## tetragonal hafnium molybdenum nitride (Hf12Mo4N15) (space group P4/mmm, #123)
r2SCAN meta-GGA results
cell volume: 358.7 Å³
number of formula units Z: 1

## tetragonal cesium copper titanium selenide (Cs2Cu2TiSe4) (space group P4_2/mcm, #132)
r²SCAN+rVV10 results
cell volume (Z = 2): 483.3 Å³

## orthorhombic manganese germanide (MnGe2) (space group Fmmm, #69)
PET-OMat-S (machine-learned potential) results
remark: not the ground state
cell volume (24 atoms): 354.5 Å³

## paramontroseite vanadium(IV) oxide
HISS results
cell volume (Z = 4): 127.8 Å³

## Pd7Ag (space group Fm-3m)
BEEF-vdW results
cell volume: 514.3 Å³
number of formula units Z: 4
volume per atom: 16.07 Å³

## orthorhombic barium calcium tin oxide (BaCaSnO4) (space group Cmc2_1, #36)
GGA-PBEsol results
cell volume: 420.3 Å³
number of atoms in the cell: 28
volume per atom: 15.01 Å³

## orthorhombic indium(II) sulfide
r²SCAN+rVV10 results
cell volume: 189.4 Å³
number of formula units Z: 4

## In4Se3S (space group Pm)
GGA-PBEsol results
cell volume: 199.7 Å³
number of formula units Z: 1

## tetragonal cesium thallium chloride (Cs3Tl2Cl5) (space group P4/mmm, #123)
DFT-LDA results
cell volume: 289.5 Å³
number of atoms in the cell: 10
volume per atom: 28.95 Å³

## monoclinic PtNiAl2 intermetallic (space group Cm, #8)
optB88-vdW results
cell volume: 111.8 Å³
number of atoms in the cell: 8
volume per atom: 13.98 Å³

## hexagonal calcium gold phosphide (CaAuP) (space group P6_3/mmc, #194)
r2SCAN meta-GGA results
cell volume (Z = 2): 125.0 Å³
volume per atom: 20.83 Å³

## hexagonal RbBrF2 (space group P6_3/mmc, #194)
HISS results
cell volume (8 atoms): 219.4 Å³
volume per atom: 27.42 Å³

## hexagonal palladium cobalt iridium germanide (PdCo2IrGe2) (space group P-6m2, #187)
GGA-PBE results
cell volume: 82.22 Å³
number of formula units Z: 1
volume per atom: 13.70 Å³

## monoclinic calcium ruthenium cadmium hydride (CaRuCdH6) (space group Cm, #8)
r2SCAN meta-GGA results
cell volume: 170.8 Å³
number of formula units Z: 2

## EuLa2O4I (space group P4/mmm)
r2SCAN meta-GGA results
cell volume (8 atoms): 162.4 Å³
volume per atom: 20.31 Å³

## monoclinic ordered Hf0.75Ti0.25O2 (space group P2/m, #10)
SCAN results
cell volume: 141.5 Å³
number of atoms in the cell: 12

## triclinic barium iron tin fluoride (BaFeSn2F8) (space group P-1, #2)
r²SCAN+U results
cell volume (12 atoms): 195.6 Å³

## Pt (space group R-3m)
WC results
cell volume (hexagonal axes): 136.9 Å³
number of atoms in the cell: 9

## trigonal Ir2CoAl3 intermetallic (space group P-3m1, #164)
GGA-PBEsol results
cell volume (6 atoms): 76.60 Å³

## gamma-trimeric sulfur trioxide
r²SCAN+rVV10 results
cell volume: 648.0 Å³
number of formula units Z: 4
volume per atom: 13.50 Å³

## monoclinic NiRuGeSi (space group P2_1, #4)
r2SCAN meta-GGA results
cell volume (8 atoms): 102.0 Å³

## WMo2S2Te4 (space group P3m1)
rev-vdW-DF2 results
cell volume: 209.8 Å³
number of atoms in the cell: 9

## monoclinic VTa3C2Si2 (space group Pm, #6)
r²SCAN+D3(BJ) results
cell volume: 104.1 Å³
number of atoms in the cell: 8

## Sc3AlN4 (space group Pmmm)
rev-vdW-DF2 results
cell volume: 85.52 Å³
number of atoms in the cell: 8